1. C12H17NO6 (P21): r²SCAN+rVV10 shortest H–O distance 0.97 angstrom, shortest H–N distance 1.03 angstrom, shortest C–H distance 1.08 angstrom, shortest C–O distance 1.22 angstrom, C–C nearest-neighbor distance 1.39 angstrom
2. CeAm2O4 (Pbam): r²SCAN+U shortest Am–O distance 2.32 angstrom, shortest Ce–O distance 2.39 angstrom
3. Sc5PTe5 (C2/m): r²SCAN+rVV10 shortest Sc–P distance 2.61 angstrom, shortest Sc–Te distance 2.84 angstrom
4. Ti2FeGe2 (titanium iron germanide) (C2/m): r²SCAN shortest Fe–Ge distance 2.29 angstrom, shortest Ti–Ge distance 2.61 angstrom, shortest Ti–Fe distance 2.62 angstrom
5. SbI5F6 (P-1): r²SCAN+rVV10 shortest Sb–F distance 1.88 angstrom, I–I nearest-neighbor distance 2.68 angstrom
6. NiCu2Al4 (I4/mmm): r²SCAN shortest Cu–Al distance 2.50 angstrom, shortest Ni–Al distance 2.50 angstrom
7. SrBe(OH)4 (I41/acd): r²SCAN shortest O–H distance 0.96 angstrom, shortest Be–O distance 1.63 angstrom, shortest Sr–O distance 2.55 angstrom
8. intermetallic Li2Au5Cd (I4/mmm): r²SCAN Au–Au nearest-neighbor distance 2.87 angstrom, shortest Au–Cd distance 2.87 angstrom, shortest Li–Au distance 2.87 angstrom
9. SrCuCmSe3 (Cmcm): r²SCAN+rVV10 shortest Cu–Se distance 2.45 angstrom, minimum Cm–Se interatomic distance 2.88 angstrom, shortest Sr–Se distance 3.10 angstrom
10. SrIn2UBr8 (P-1): r²SCAN+U shortest U–Br distance 2.73 angstrom, shortest In–Br distance 3.00 angstrom, shortest Sr–Br distance 3.00 angstrom
11. Mn3Nb(PO4)6 (R3): r²SCAN shortest P–O distance 1.52 angstrom, shortest Mn–O distance 1.85 angstrom, shortest Nb–O distance 1.94 angstrom
12. intermetallic Ag4Au3Zn4 (Imm2): r²SCAN shortest Au–Zn distance 2.54 angstrom, shortest Ag–Zn distance 2.61 angstrom
13. Fr2PuCl6 (P-3m1): r²SCAN+U shortest Pu–Cl distance 2.61 angstrom, shortest Fr–Cl distance 3.78 angstrom
14. Pb2EuAtF5 (P4/nmm): r²SCAN shortest Pb–F distance 2.26 angstrom, shortest Eu–F distance 2.66 angstrom, shortest Pb–At distance 3.66 angstrom
15. La3RhIrPtSn3 (P-6): r²SCAN shortest Rh–Sn distance 2.80 angstrom, shortest Ir–Sn distance 2.91 angstrom, shortest Pt–Sn distance 2.95 angstrom, shortest La–Ir distance 3.07 angstrom
16. intermetallic Sr4Pt2Zn3 (C2/m): r²SCAN shortest Pt–Zn distance 2.57 angstrom, shortest Sr–Pt distance 3.04 angstrom